When a Zn<sub>Se</sub> center in sphalerite zinc monoselenide is calculated with HSE06, the (1+/2+) charge transition level above the VBM is 1.42 eV, the (1+/2+) charge transition level below the CBM is 0.99 eV, the (0/1+) charge transition level above the VBM is 1.71 eV, the (0/1+) charge transition level below the CBM is 0.70 eV, the (1−/0) charge transition level above the VBM is 2.33 eV and the (1−/0) charge transition level below the CBM is 0.09 eV.
We ran r2SCAN+rVV10 shifted to the HSE06 gap on KScBr4 (space group C2/c) and found that its direct absorption edge (α = 1 μm⁻¹) is 4.27 eV, its calculated onset energy in excess of the band gap E<sub>g</sub> is 0.13 eV, its direct absorption edge (α = 10 μm⁻¹) is 4.53 eV, its absorption coefficient at 589 nm from direct transitions is 0.00 per μm and its ideal solar conversion efficiency of a 0.5 micron thick PV cell without phonon-assisted absorption is 0.0 %.
When C<sub>14</sub>H<sub>38</sub>N<sub>8</sub>NiO<sub>12</sub> (space group P-1) is calculated with r2SCAN+rVV10, the effective hole mass parallel to a is 6.4 m₀.
When Y<sub>2</sub>IrB<sub>6</sub> (space group Pbam) is calculated with r²SCAN, the compression modulus is 207 GPa.
When S on In's site in InAsS3 (space group Cmc21) is calculated with DD-RSH-CAM (remark: further charges may be stable), the (0/1+) charge transition level above the VBM is 1.55 eV and the (0/1+) charge transition level below the CBM is 0.00 eV.
We ran r2SCAN with HSE06 band edges on an Al<sub>Zn</sub> center in BiZn<sub>2</sub>VO<sub>6</sub> (space group P-1) (site 2i at 0.28 0.91 0.59) (remark: further charges may be stable) and found that its unpaired-spin count for q = +1 is 0.00 and its unpaired-spin count for q = 0 is 1.
When ScAg<sub>2</sub>GaS<sub>4</sub> (space group C2) (C2 order) is calculated with r²SCAN, the D<sub>calc</sub> is 4.176 g/cm^3, the nearest-neighbor distance averaged over all atoms is 2.391 Å, the a is 8.140 Å, the unit-cell parameter b is 10.92 Å, the lattice constant c is 12.96 Å and the conventional unit-cell parameter β is 108.3 degrees.
We ran r2SCAN+DMFT at 600 K with a fixed double counting on Fe<sub>6</sub>Ge<sub>5</sub> (space group C2/m) and found that its magnetic-ion share of the DMFT DOS at the gap edge where that share is smaller (0 if gapless or if a wide band sets the gap) is 0.00 %.
We ran r2SCAN+D3(BJ) on SnPt<sub>3</sub>Se<sub>8</sub> (space group C2/m) and found that its ΔH<sub>f</sub> is -0.4 eV/atom.
When SrCaCoF<sub>7</sub> (space group Pnma) is calculated with r2SCAN+U, the principal component of the electric field gradient at the strontium site is 7.48 ×10²¹ V/m², the EFG asymmetry parameter η at the Sr site is 0.04, the magnitude of the Sr quadrupole coupling constant is 55.1 MHz, the highest-frequency Sr NQR line is 9.19 MHz, the principal component of the electric field gradient at the calcium site is -1.68 ×10²¹ V/m² and the EFG asymmetry parameter η at the Ca site is 0.32.
We ran HSE06 on Mo<sub>2</sub>IrO<sub>6</sub> (space group P-3m1) (at 2.5 GPa) (remark: not the ground state) and found that its calculated E<sub>gap</sub> is 0.0 eV.
We ran r2SCAN+rVV10 with HSE06 band edges on copper(111)/single-layer hafnium disulfide (remark: this method failed a lab check: a barrier's change between two contacts, against spectra) and found that its electron Schottky barrier is 0.245 eV and its hole Schottky barrier is 1.81 eV.
We ran r2SCAN+rVV10 on MgPdO<sub>3</sub> (space group R-3) and found that its magnetic moment is 0.0 μB per atom.
We ran r²SCAN on a (101)-oriented slab of Ta<sub>2</sub>Al (about 10 Å thick) and found that its WF is 4.2 eV.
When Ca<sub>2</sub>Pd<sub>5</sub>Cu<sub>2</sub>Ge (space group P4/mbm) is calculated with r²SCAN, the average Ca Bader charge is 1.38 e, the average Pd Bader charge is -0.55 e, the average Cu Bader charge is -0.08 e and the average Ge Bader charge is 0.12 e.
When a Mg<sub>Bi</sub> center in BiMg<sub>2</sub>O<sub>2</sub>(PO<sub>4</sub>) (space group Pnma) is calculated with HSE06, the (0/1+) charge transition level above the VBM is 0.87 eV, the (0/1+) charge transition level below the CBM is 4.21 eV, the (1−/0) charge transition level above the VBM is 0.91 eV and the (1−/0) charge transition level below the CBM is 4.17 eV.
When Nb<sub>6</sub>MoRh (space group I4/mmm) is calculated with r²SCAN, the imaginary part of the dielectric constant due to interband transitions at 3 eV is 21 and the imaginary part of the dielectric constant due to interband transitions at 5 eV is 15.
We ran HSE06 on Cu2SnAs2 (space group I-42d) and found that its average DOS within approximately ±0.2 eV of the Fermi level is 0.044 states/eV per atom.
We ran MACE-MPA-0 (machine-learned potential) on BaSc<sub>2</sub>Y (space group P4/mmm) and found that its ΔH<sub>f</sub> is 0.3 eV/atom.
We ran r2SCAN+U+rVV10 on Tl5CrBr8 (space group Cmmm) and found that its maximum sphere-projected spin moment is 2.90 μB.
When K<sub>2</sub>PdO<sub>2</sub> (space group Cmc2<sub>1</sub>) is calculated with PBEsol, the lowest zone-centre optic mode frequency (negative when imaginary) is 22.66 cm⁻¹, the orientationally averaged electronic relative permittivity ε<sub>r</sub>,∞ is 4.296 and the long-wavelength index of refraction (isotropic average) is 2.073.
When TaRh2Pd (space group P4/mmm) is calculated with r²SCAN, the reflectivity at 450 nm is 63 %, the reflectivity at 550 nm is 60 %, the reflectivity at 633 nm is 59 % and the reflectivity at 650 nm is 58 %.
When Sr<sub>4</sub>Pd<sub>5</sub>ZnP<sub>6</sub> (space group Immm) is calculated with r²SCAN, the free-carrier plasma frequency is 2.93 eV, the v<sub>F</sub>,rms is 4.89 ×10⁵ m/s, the product of electrical resistivity ρ and carrier mean free path λ is 29.7 ×10⁻¹⁶ Ω m², the minimum plasma frequency is 2.25 eV, the plasma frequency along the direction where it is highest is 3.43 eV and the ρλ along the most favorable axis is 22.3 ×10⁻¹⁶ Ω m².
When AgInP2Se6 (space group P-31c) is calculated with r²SCAN, the P rms vibrational amplitude per axis at 0 K is 4.7 pm, the P rms vibrational amplitude per axis at 300 K is 10.6 pm, the Se rms vibrational amplitude per axis at 0 K is 4.7 pm, the Se rms vibrational amplitude per axis at 300 K is 12.6 pm, the Ag rms vibrational amplitude per axis at 0 K is 6.0 pm and the Ag rms vibrational amplitude per axis at 300 K is 20.6 pm.
When molybdenum(110)/single-layer molybdenum disulfide is calculated with r2SCAN+rVV10, the unrelaxed W<sub>sep</sub> is 1.87 J m-2, the sheet-to-surface distance is 2.35 Å, the contact work function is 4.70 eV and the vacuum level shift on adding the 2D layer is 0.171 eV.
We ran HSE06 on LaAgCdSb<sub>2</sub> (space group P3m1) and found that its lowest zone-centre optic mode frequency (negative when imaginary) is 45.37 cm⁻¹.
We ran r²SCAN on LaFe<sub>2</sub>Ga<sub>2</sub>C (space group P4/mmm) and found that its average La Bader charge is 1.44 e, its average Fe Bader charge is 0.33 e, its average Ga Bader charge is -0.39 e and its average C Bader charge is -1.31 e.
When Ba6Au3F (space group Cmc21) is calculated with r²SCAN, the DOS at the Fermi level is 0.95 per eV per atom.
When Tl4GeCl6 (space group Cc) is calculated with r2SCAN+rVV10, the atomic volume is 30 A^3/atom.
We ran PBEsol with spin–orbit coupling on FeSi-type ZrSb and found that its bulk resistivity at room temperature is 21 μΩ·cm.
We ran PBEsol on La2Yb2Se5S (space group Cm) and found that its harmonic mean of the directional hole effective masses is 0.465 m₀, its polycrystalline shear modulus in the Voigt-Reuss-Hill approximation is 30.56 GPa, its VRH-averaged elastic modulus E is 80.09 GPa, its highest Γ-point phonon frequency of the simulation cell is 249.9 cm⁻¹, its ΔE<sub>mix</sub> vs. Cmcm LaYbS<sub>3</sub> and Cmcm LaYbSe<sub>3</sub> is 13.66 meV per atom and its VRH Poisson's ratio is 0.310.
We ran PBEsol+DMFT on PdPt4Ni3 (space group I4/mmm) (+0.5% biaxial strain in the (110) plane) and found that its max. long-lived d moment (PM state) is 0.411 μB, its highest instantaneous on-site magnetic moment of the d electrons is 1.073 μB and its quasiparticle mass enhancement is 1.581.